Computed values

[BEEF-vdW] L12 ScGa3 [Pm-3m]: total magnetic moment = 0.00 μB/formula unit